DFT results

We ran r²SCAN on tetragonal Sr2Ag3Zn5 [#115] and found that its DOS(EF) is 0.43 per eV per atom.
When cubic Y4NiGa12 [#229] is calculated with r²SCAN, the DOS(EF) is 0.17 per eV per atom.
When orthorhombic MnAsS [#31] is calculated with r²SCAN, the DOS(EF) is 0.31 per eV per atom.
We ran r²SCAN on orthorhombic Pt2AuZn8 [#71] and found that its DOS(EF) is 0.25 per eV per atom.
We ran r²SCAN on orthorhombic Sr2NiRhIn4 [#38] and found that its DOS(EF) is 0.47 per eV per atom.
We ran r²SCAN on orthorhombic Sc2FeC2 [#62] and found that its DOS(EF) is 0.35 per eV per atom.
When Sc2TiZn [P4/mmm] is calculated with r²SCAN, the DOS(EF) is 0.58 per eV per atom.
We ran r²SCAN on monoclinic Pb2MnSbO8 [#12] and found that its DOS(EF) is 0.071 per eV per atom.
When tetragonal Rh2PdSn2 [#127] is calculated with r²SCAN, the DOS(EF) is 0.38 per eV per atom.
We ran r²SCAN on tetragonal Hf4MoPd [#123] and found that its DOS(EF) is 1.16 per eV per atom.
We ran r²SCAN on orthorhombic ZrAuInGa [#47] and found that its DOS(EF) is 0.31 per eV per atom.
When monoclinic Ba2SrIr3O12 [#8] is calculated with r²SCAN, the DOS(EF) is 0.35 per eV per atom.
When rhombohedral SrMg16Al12 [#160] is calculated with r²SCAN, the DOS(EF) is 0.31 per eV per atom.
We ran r²SCAN on orthorhombic WMoFeB2 [#44] and found that its DOS(EF) is 0.39 per eV per atom.
When tetragonal ZrIrPt2 [#123] is calculated with r²SCAN, the DOS(EF) is 0.67 per eV per atom.
When orthorhombic SrAgIn3 [#63] is calculated with r²SCAN, the DOS(EF) is 0.36 per eV per atom.
When tetragonal LaMg2GaSi [#107] is calculated with r²SCAN, the DOS(EF) is 0.40 per eV per atom.
When trigonal AuNb2S4 [#156] is calculated with r2SCAN+rVV10, the DOS(EF) is 0.38 per eV per atom.
When tetragonal MgPt5Ga [#123] is calculated with r²SCAN, the DOS(EF) is 0.81 per eV per atom.
When orthorhombic CaPtSi [#62] is calculated with r²SCAN, the DOS(EF) is 0.44 per eV per atom.
We ran r²SCAN on trigonal Nb4Al2CN [#164] and found that its DOS(EF) is 0.29 per eV per atom.
We ran r²SCAN on cubic Sr4CaNb3O12 [#229] and found that its DOS(EF) is 0.28 per eV per atom.
We ran r²SCAN on orthorhombic VWMo6 [#65] and found that its DOS(EF) is 0.47 per eV per atom.
When orthorhombic Sc3Ru2Si3 [#63] is calculated with r²SCAN, the DOS(EF) is 0.36 per eV per atom.
We ran r²SCAN on SrMg11Rh [C2/m] and found that its DOS(EF) is 0.53 per eV per atom.
When Ag7Zn2Ga3 [P2/m] is calculated with r²SCAN, the DOS(EF) is 0.27 per eV per atom.
When rhombohedral La4Ir3 [#166] is calculated with r²SCAN, the DOS(EF) is 0.40 per eV per atom.
When Ca5Pt4Ag [P4/mmm] is calculated with r²SCAN, the DOS(EF) is 0.18 per eV per atom.
When AgZn3Ga4 [C2/m] is calculated with r²SCAN, the DOS(EF) is 0.28 per eV per atom.
We ran r²SCAN on Pd4Pt3Ga [C2/m] and found that its DOS(EF) is 1.14 per eV per atom.
We ran r²SCAN on rhombohedral Mg4PdAg2 [#166] and found that its DOS(EF) is 0.36 per eV per atom.
When monoclinic PdAuO2 [#12] is calculated with r²SCAN, the DOS(EF) is 0.098 per eV per atom.